| crystal | space group | theory | result |
|---|---|---|---|
| CdPtF₆ | P3̄1c, trigonal | r2SCAN shifted to the HSE06 gap | long-wavelength index of refraction 1.68; high-frequency dielectric constant 2.83; index of refraction at 589 nm 1.71; optical anisotropy Δn in the long-wavelength limit 0.023; double refraction for 589 nm light 0.025; constringence 39 |
| Cs₂Cd₂Te₂Se | C2/m, monoclinic | r2SCAN+rVV10 shifted to the HSE06 gap | long-wavelength index of refraction 2.34; high-frequency dielectric constant 5.48; index of refraction at 589 nm 2.60; optical anisotropy Δn in the long-wavelength limit 0.091; double refraction for 589 nm light 0.200; photon energy hν at the 1 per micron onset of direct absorption 2.36 eV |
| copper(I) sulfide | R3̄m, rhombohedral | r2SCAN shifted to the HSE06 gap | long-wavelength index of refraction 2.69; high-frequency dielectric constant 7.21; index of refraction at 589 nm 3.45; optical anisotropy Δn in the long-wavelength limit 0.147; double refraction for 589 nm light 0.524; photon energy hν at the 1 per micron onset of direct absorption 2.02 eV |
| Sm(NH₂SO₃)₃·H₂O | P1̄, triclinic | r2SCAN+rVV10 shifted to the HSE06 gap | long-wavelength index of refraction 1.61; high-frequency dielectric constant 2.59; index of refraction at 589 nm 1.62; optical anisotropy Δn in the long-wavelength limit 0.031; double refraction for 589 nm light 0.032; constringence 75 |
| NaLi2Fe(CO3)(PO4) | P21 | r2SCAN+U shifted to the HSE06 gap | long-wavelength index of refraction 1.63; high-frequency dielectric constant 2.65; index of refraction at 589 nm 1.64; optical anisotropy Δn in the long-wavelength limit 0.080; double refraction for 589 nm light 0.083; constringence 58 |
| NiGa₂Se₄ | P3̄m1, trigonal | r2SCAN+rVV10 shifted to the HSE06 gap | long-wavelength index of refraction 2.86; high-frequency dielectric constant 8.20; index of refraction at 589 nm 3.52; optical anisotropy Δn in the long-wavelength limit 0.060; double refraction for 589 nm light 0.497; photon energy hν at the 1 per micron onset of direct absorption 1.91 eV |
| PbMgI4 | C2/m | r2SCAN shifted to the HSE06 gap+SOC | long-wavelength index of refraction 2.34; high-frequency dielectric constant 5.47; index of refraction at 589 nm 2.55; optical anisotropy Δn in the long-wavelength limit 0.154; double refraction for 589 nm light 0.209; photon energy hν at the 1 per micron onset of direct absorption 2.72 eV |
| Cu₃(TeO₃)₂Br₂ | C2/m, monoclinic | r2SCAN+rVV10 shifted to the HSE06 gap | long-wavelength index of refraction 2.09; high-frequency dielectric constant 4.39; index of refraction at 589 nm 2.19; optical anisotropy Δn in the long-wavelength limit 0.352; double refraction for 589 nm light 0.433; constringence 14 |
| Cs₂RbUBr₈ | P2/m, monoclinic | r2SCAN+rVV10 shifted to the HSE06 gap | long-wavelength index of refraction 1.89; high-frequency dielectric constant 3.59; index of refraction at 589 nm 1.62; optical anisotropy Δn in the long-wavelength limit 0.176; double refraction for 589 nm light 0.567; photon energy hν at the 1 per micron onset of direct absorption 1.35 eV |
| Na₃NdTm₂Te₆ | C2/m, monoclinic | r2SCAN+rVV10 shifted to the HSE06 gap | long-wavelength index of refraction 2.62; high-frequency dielectric constant 6.86; index of refraction at 589 nm 2.95; optical anisotropy Δn in the long-wavelength limit 0.177; double refraction for 589 nm light 0.322; photon energy hν at the 1 per micron onset of direct absorption 2.83 eV |
| vanadium oxydifluoride | P1, triclinic | r2SCAN+U shifted to the HSE06 gap | long-wavelength index of refraction 1.85; high-frequency dielectric constant 3.43; index of refraction at 589 nm 1.92; optical anisotropy Δn in the long-wavelength limit 0.457; double refraction for 589 nm light 0.515; constringence 16 |
| HfZrSe₄ | C2/m, monoclinic | r2SCAN+rVV10 shifted to the HSE06 gap | long-wavelength index of refraction 3.12; high-frequency dielectric constant 9.72; index of refraction at 589 nm 4.30; optical anisotropy Δn in the long-wavelength limit 0.596; double refraction for 589 nm light 1.379; photon energy hν at the 1 per micron onset of direct absorption 1.88 eV |
| CaSi₇N₁₀ | Pc, monoclinic | r2SCAN shifted to the HSE06 gap | long-wavelength index of refraction 1.93; high-frequency dielectric constant 3.73; index of refraction at 589 nm 1.96; optical anisotropy Δn in the long-wavelength limit 0.018; double refraction for 589 nm light 0.020; constringence 43 |
| Sr3In2O5Br2 | I4/mmm | r2SCAN+rVV10 shifted to the HSE06 gap | long-wavelength index of refraction 1.92; high-frequency dielectric constant 3.68; index of refraction at 589 nm 1.96; optical anisotropy Δn in the long-wavelength limit 0.005; double refraction for 589 nm light 0.007; constringence 32 |
| C15H16O4 | P21 | r2SCAN+rVV10 shifted to the HSE06 gap | long-wavelength index of refraction 1.68; high-frequency dielectric constant 2.82; index of refraction at 589 nm 1.71; optical anisotropy Δn in the long-wavelength limit 0.054; double refraction for 589 nm light 0.059; constringence 31 |
| Rb2GeTe3O12 | R-3m | r2SCAN shifted to the HSE06 gap | long-wavelength index of refraction 1.84; high-frequency dielectric constant 3.40; index of refraction at 589 nm 1.88; optical anisotropy Δn in the long-wavelength limit 0.046; double refraction for 589 nm light 0.048; constringence 28 |
| Tl₂CdFeF₆ | Immm, orthorhombic | r2SCAN+U shifted to the HSE06 gap | long-wavelength index of refraction 1.80; high-frequency dielectric constant 3.25; index of refraction at 589 nm 1.84; optical anisotropy Δn in the long-wavelength limit 0.005; double refraction for 589 nm light 0.005; photon energy hν at the 1 per micron onset of direct absorption 4.59 eV |
| TlPbInBr₆ | P3̄1c, trigonal | r2SCAN+rVV10 shifted to the HSE06 gap | long-wavelength index of refraction 2.05; high-frequency dielectric constant 4.19; index of refraction at 589 nm 2.14; optical anisotropy Δn in the long-wavelength limit 0.045; double refraction for 589 nm light 0.050; constringence 15 |
| K₄HgP₂ | R3̄m, rhombohedral | r2SCAN+rVV10 shifted to the HSE06 gap | long-wavelength index of refraction 2.28; high-frequency dielectric constant 5.19; index of refraction at 589 nm 2.74; optical anisotropy Δn in the long-wavelength limit 0.702; double refraction for 589 nm light 1.254; photon energy hν at the 1 per micron onset of direct absorption 2.28 eV |
| Tl₂LaYSe₄ | P2/m, monoclinic | r2SCAN+rVV10 shifted to the HSE06 gap | long-wavelength index of refraction 2.70; high-frequency dielectric constant 7.28; index of refraction at 589 nm 2.95; optical anisotropy Δn in the long-wavelength limit 0.059; double refraction for 589 nm light 0.080; photon energy hν at the 1 per micron onset of direct absorption 2.77 eV |
| KAtF₂ | R3̄m, rhombohedral | r2SCAN shifted to the HSE06 gap+SOC | long-wavelength index of refraction 1.66; high-frequency dielectric constant 2.75; index of refraction at 589 nm 1.72; optical anisotropy Δn in the long-wavelength limit 0.106; double refraction for 589 nm light 0.073; photon energy hν at the 1 per micron onset of direct absorption 2.41 eV |
| LaBiOTe₂ | P4/nmm, tetragonal | r2SCAN shifted to the HSE06 gap+SOC | long-wavelength index of refraction 5.61; high-frequency dielectric constant 31.4; optical anisotropy Δn in the long-wavelength limit 2.969; double refraction for 589 nm light 1.993; photon energy hν at the 1 per micron onset of direct absorption 0.45 eV |
| Bi₃SbS₆ | Cmc2₁, orthorhombic | r2SCAN+rVV10 shifted to the HSE06 gap | long-wavelength index of refraction 3.40; high-frequency dielectric constant 11.6; index of refraction at 589 nm 4.47; optical anisotropy Δn in the long-wavelength limit 0.303; double refraction for 589 nm light 0.859; photon energy hν at the 1 per micron onset of direct absorption 1.92 eV |
| K₂CaUS₄ | P2/m, monoclinic | r2SCAN+rVV10 shifted to the HSE06 gap | long-wavelength index of refraction 2.06; high-frequency dielectric constant 4.26; index of refraction at 589 nm 2.15; optical anisotropy Δn in the long-wavelength limit 0.160; double refraction for 589 nm light 0.235; photon energy hν at the 1 per micron onset of direct absorption 2.83 eV |